Calculated properties

Ga3Al3As5P (P3m1) | DFT-PBE | unit cell volume 277.9 Å³ | number of atoms in the cell 12 | volume per atom 23.16 Å³
AgTlSe (Pnma) | HSEsol | unit cell volume 284.4 Å³ | number of atoms in the cell 12
CaH2 (Fm-3m) | TPSS | unit cell volume (12 atoms) 157.4 Å³
GaSb (Pm-3m) | RPBE | unit cell volume 50.73 Å³ | number of atoms in the cell 2
δ-MoN (P6_3mc) | PET-OMat-S (machine-learned potential) | unit cell volume 161.8 Å³ | number of formula units Z 8
KLi2LaBr6 (R3) | MACE-MPA-0 (machine-learned potential) | unit cell volume (hexagonal axes) 944.6 Å³ | number of atoms in the cell 30
wurtzite ZnO | DFT-PBE | unit cell volume (Z = 2) 49.31 Å³
AlMn3NaO8 (R-3m) | DFT-HSE06 | unit cell volume (hexagonal axes) 404.8 Å³ | number of atoms in the cell 39
MgBeF4 (Cmcm) | r²SCAN0 | unit cell volume (Z = 4) 265.9 Å³
Ga10InN11 (Imm2) | DFT-r2SCAN | unit cell volume 515.2 Å³ | number of formula units Z 2
Bi2PtZr6 (P-62m) | DFT-r2SCAN | unit cell volume 205.2 Å³ | number of atoms in the cell 9
perovskite KCuF3 (I4/mcm) | vdW-DF3-opt2 | unit cell volume (Z = 4) 265.2 Å³
Sn2CdSrO6 (R3) | DFT-HSE06 | unit cell volume (hexagonal axes, Z = 3) 413.4 Å³ | volume per atom 13.78 Å³
AgLiGeS3 (P2_1) | PET-MAD-S 1.6 (machine-learned potential) | unit cell volume (Z = 2) 256.7 Å³ | volume per atom 21.39 Å³
TlRbCs2Br6 (Fm-3m) | HSEsol | unit cell volume 1630 Å³ | number of atoms in the cell 40 | volume per atom 40.74 Å³
CdLa2Se4 (I-42d) | PET-MAD-S 1.6 (machine-learned potential) | unit cell volume (Z = 4) 745.4 Å³
RuSe2 (P4_2/mnm) | DFT-PBEsol | unit cell volume 118.7 Å³ | number of atoms in the cell 6
NiLi2H4 (I4/mmm) | DFT-r2SCAN | unit cell volume (14 atoms) 115.9 Å³ | volume per atom 8.280 Å³
SnZrSr2O6 (P4/m) | DFT-PBE | unit cell volume (10 atoms) 140.2 Å³
Ba2YO3F (P4/nmm) | SevenNet-0 (machine-learned potential) | unit cell volume (14 atoms) 271.0 Å³
SrPbO3 (Pm-3m) | AM05 | unit cell volume 77.61 Å³ | number of formula units Z 1 | volume per atom 15.52 Å³
CaCl2 (Fm-3m) | DFT-PBEsol | unit cell volume 290.5 Å³ | number of formula units Z 4
GeSb2Te4 (I-4m2) | LAK | unit cell volume 475.3 Å³ | number of formula units Z 2 | volume per atom 33.95 Å³
AlGaCu2O4 (P-3m1) | r²SCAN+rVV10 | unit cell volume 82.42 Å³ | number of formula units Z 1
ordered LaAl0.5Ga0.5 (Cmcm) | HSE12s | unit cell volume 418.8 Å³ | number of atoms in the cell 16
SnNiAg2 (F-43m) | PET-MAD-S 1.6 (machine-learned potential) | unit cell volume (16 atoms) 263.2 Å³ | volume per atom 16.45 Å³
Bi2PdSr (Cmcm) | r²SCAN+rVV10 | unit cell volume 467.0 Å³ | number of atoms in the cell 16 | volume per atom 29.19 Å³
MgSn(CO3)2 (R-3) | DFT-HSE06 | unit cell volume (hexagonal axes, Z = 3) 345.9 Å³ | volume per atom 11.53 Å³
AlMgPt6 (Fm-3m) | DFT-PBEsol | unit cell volume (Z = 4) 470.9 Å³
Hf4TeS (Amm2) | DFT-r2SCAN | unit cell volume (48 atoms) 1032 Å³
Fe7Co5Ni2 (Cmmm) | PET-OMat-S (machine-learned potential) | unit cell volume (28 atoms) 321.2 Å³
SiSeSF5 (Cm) | HSE06+D3(BJ) | unit cell volume 240.6 Å³ | number of atoms in the cell 16